DFT results

According to DFT (r2SCAN), Cu2As2O7 in C2/c has a conventional cell volume of 553.5 Å³ and a number of atoms in the cell of 44.
At the r2SCAN+rVV10 level, CaHfSb in P4/nmm shows a cell volume V of 155.1 Å³, a number of formula units Z of 2 and a volume per atom of 25.85 Å³.
At the hybrid DFT (HSE06) level, Cu2CdGeS3Se in #8 shows a cell volume V (Z = 2) of 334.1 Å³ and a volume per atom of 20.88 Å³.
According to rVV10, Sr2SnGeF8 in #99 has a conventional cell volume of 184.9 Å³ and a number of atoms in the cell of 12.